First-principles data

Calculations on RbTlInCl6 [P312] with r2SCAN+rVV10 yield a magnitude of CQ(Cl) of 19.9 MHz and a highest nuclear quadrupole resonance frequency of chlorine of 11.1 MHz.
Calculations on C2 Ga1 V3 [P6_3/mmc] with DFT-r2SCAN yield a computed band gap Eg of 0.00 eV.
Calculations on C11H8Br2 [P-1] with r2SCAN+rVV10 yield an effective mass of holes at an angle of 5° to [1−10] of 1.7 mₑ, an effective mass of holes at an angle of 2° to [11−1] of 2.4 mₑ and an effective mass of holes at an angle of 13° to [111] of 3.0 mₑ.
With r2SCAN+U, we obtain for La2 O6 Ti1 V1 [P2_1/c] (remark: without LO-TO splitting) an ω_max(Γ) of 652 cm-1.
With DFT-r2SCAN, we obtain for NiPt2Cu [R-3m] an optical absorption per unit volume of a small spherical particle in water between 400 and 700 nm of 15 μm²/μm³ and an optical absorption per unit volume of a small spherical particle in water between 700 and 1350 nm of 3.1 μm²/μm³.
With r2SCAN shifted to the HSE06 gap, we obtain for Ac1 B3 Ca4 O10 [Cm] a long-wavelength limit of the optical refractive index n∞ of 1.71, a high-frequency dielectric constant of 2.94, a real part of the complex refractive index at 589 nm of 1.73, a long-wavelength birefringence of 0.033, a refractive-index anisotropy at 589 nm of 0.035 and an Abbe no. of 58.
With r2SCAN+rVV10, we obtain for Ga1 N11 P6 [Cm] a formation energy from the elements of -0.53 eV per atom.
With DFT-PBEsol, we obtain for C3 Ge4 Si5 [Cm] a computed band gap Eg of 0.00 eV.
Calculations on La1 Se6 Y3 [P2_1/m] with r2SCAN+rVV10 yield an rms atomic displacement of lanthanum per Cartesian direction at 298 K of 0.087 Å, an rms atomic displacement of yttrium per Cartesian direction at 298 K of 0.092 Å and an rms atomic displacement of selenium per Cartesian direction at 298 K of 0.091 Å.
Calculations on Ca2 Hf1 O6 Rh1 [P2_1/c] with DFT-r2SCAN yield an rms vibrational amplitude of Ca in the a direction at 298 K of 0.083 Å, a u_rms(Ca) along b at 298 K of 0.079 Å, a Ca c-axis RMS displacement at 298 K of 0.086 Å, an rms vibrational amplitude of Rh in the a direction at 298 K of 0.050 Å, a u_rms(Rh) along b at 298 K of 0.049 Å and a Rh c-axis RMS displacement at 298 K of 0.049 Å.
With r2SCAN+rVV10 with HSE06 band edges, we obtain for tetragonal TiH2(101) on brownmillerite-type Ca2Al2O5(110) (remark: this method failed a lab check: a barrier's change between two metals on one substrate) an electron barrier height of 3.47 eV and a hole barrier height of 1.82 eV.
With DFT-PBEsol, we obtain for Cs1 S3 Si1 [P-1] (+1.5% axial strain along [100] at fixed cross-section) (remark: without LO-TO splitting) an ω_max(Γ) of 544 cm-1.
Calculations on Al1 Ba2 Sn2 [Ibam] with DFT-r2SCAN yield a shear modulus of 15.1 GPa, a Young's modulus of elasticity of 38.8 GPa, a Poisson's ratio ν of 0.29, a density of 4.78 g/cm³, an inverse volume compressibility of 30.2 GPa and an elastic anisotropy index Aᵁ of 0.54.
Calculations on a neutral Ru vacancy (site 1 of 4) in Ru6CoCuAl8 [P4/mmm] (32-atom cell, from the pure elements) with MACE-MPA-0 (machine-learned potential) yield a ΔEf of 1.33 eV.
With r2SCAN shifted to the HSE06 gap, we obtain for Ba1 Sn1 Sr1 [F-43m] a long-wavelength limit of the optical refractive index n∞ of 3.17, a high-frequency dielectric constant of 10.1, a real part of the complex refractive index at 589 nm of 4.10, a direct-transition absorption onset at α = 1 × 10⁴ cm⁻¹ of 0.74 eV, a computed energy difference ΔE (absorption onset minus band gap) of 0.03 eV and a direct-transition absorption onset at α = 10 × 10⁴ cm⁻¹ of 1.78 eV.
With DD-r2SCANH, we obtain for the neutral point defect Te_I in Bi1 I1 O3 Te1 [P2_1/c] (periodic cell with 24 atoms) (remark: doubtful) a computed largest Eg near the Fermi energy of 1.984 eV.
With r2SCAN with HSE06 band edges, we obtain for the point defect F_O in O4 Pd1 S1 [C2/c] (8f (0.01, 0.22, 0.09), growth conditions giving the lowest defect formation energy) (remark: further charges may be stable) an energy of formation for net charge +1 with the electron chemical potential at the VBM of 0.05 eV.
With r2SCAN+rVV10, we obtain for In1 Na2 Np1 Se4 [P2/m] a total magnetic moment per atom of 0.49 μB per atom.
With DFT-r2SCAN, we obtain for Ag15 Ba2 Pd2 [R-3m] a bare plasma frequency ωpl of 4.27 eV, a root mean square (RMS) electron velocity on the Fermi surface of 6.67 ×10⁵ m/s, a ρλ of 19.3 ×10⁻¹⁶ Ω m², a lowest Drude plasma frequency of 3.92 eV, an ωp,max of 4.90 eV and an electrical resistivity times electron mean free path (ρ·λ) for transport along the best axis of 15.5 ×10⁻¹⁶ Ω m².
With DFT-r2SCAN, we obtain for Cs6 K1 Pt1 [C2/c] a total magnetic moment per atom of 0.00 μB per atom.
With r2SCAN+U, we obtain for Ba1 O9 W3 [Pmma] a Ba-site Vzz of 12.9 ×10²¹ V/m², a barium electric field gradient (EFG) asymmetry parameter of 0.01, a magnitude of CQ(Ba) of 73.6 MHz and a highest nuclear quadrupole resonance frequency of barium of 36.8 MHz.
With r2SCAN with HSE06 band edges, we obtain for a-ZrO2 with a ReTi metal gate (remark: a learned potential made the glass; doubtful) a hole barrier height of 4.072 eV.
With DFT-r2SCAN, we obtain for Gd3BS6 [Cmc21] an average Bader charge of Gd of 1.94 e, an average Bader charge of B of 1.58 e and an average Bader charge of S of -1.23 e.
With r2SCAN+rVV10, we obtain for C12H8N4O14Pr2 [C2/c] a stiffness coefficient c46 of -5.1 GPa.
Calculations on ordered CdS0.2Se0.2Te0.6 [R3m] (R3m site ordering, fraction of unlike pairs = 14%) with Stillinger-Weber (force field) yield a cell volume per atom of 30.7 Å3/atom.
Calculations on vanadium at the Cd position in Cd4 O1 S3 [Pmn2_1] (at (0, 0.82, 0.45), Wyckoff 2a) with r2SCAN with HSE06 band edges (remark: further charges may be stable) yield a number of unpaired electrons per defect of charge +3 of 0.00, a number of unpaired electrons per defect of charge +2 of 1 and a number of unpaired electrons per defect of charge +1 of 2.
Calculations on Cu1 La2 O6 Pt1 [P2_1/m] with DFT-r2SCAN yield a stiffness coefficient c44 of 58.6 GPa, a stiffness coefficient c55 of 37.4 GPa, a stiffness coefficient c66 of 59.0 GPa, a stiffness coefficient c15 of 11.0 GPa, a stiffness coefficient c25 of 3.5 GPa and a stiffness coefficient c35 of 4.6 GPa.
Calculations on La7 N2 Sn3 [Cmmm] with DFT-r2SCAN yield a stiffness coefficient c11 of 120 GPa, a stiffness coefficient c12 of 35.8 GPa, a stiffness coefficient c13 of 35.7 GPa, a stiffness coefficient c22 of 92.5 GPa, a stiffness coefficient c23 of 29.8 GPa and a stiffness coefficient c33 of 135 GPa.
Calculations on Al1 O4 Sb1 [Cmmm] with DFT-r2SCAN yield an average Bader charge of Al of 2.60 e, an average Bader charge of Sb of 3.12 e and an average Bader charge of O of -1.43 e.
Calculations on Co9 Cu2 Ir15 Ru10 [P31m] (middle pair) with DFT-r2SCAN yield a density of electronic states g(E) within roughly 0.4 eV on either side of the Fermi level of 0.960 states/eV per atom, a spin polarization near the Fermi level of -0.18 %, a total spin magnetic moment of the cell of 18.46 μB, a largest atomic spin magnetic moment of 1.961 μB and an E(pair) − E(isolated defects) of 0.015 eV.
Calculations on L12 TaRh3 [Pm-3m] with PBE0 yield a formation energy from the elements of -0.85 eV per atom.
Calculations on the interface of β-Al0.5In0.5GaO3 with β-AlIn0.5Ga0.5O3, pseudomorphic on β-Al0.75In0.5Ga0.75O3(010) with a dielectric-dependent hybrid + spin-orbit coupling (remark: this method failed a lab check: barrier for holes) yield a VBO (β-Al0.5In0.5GaO3 relative to β-AlIn0.5Ga0.5O3) of 0.250 eV.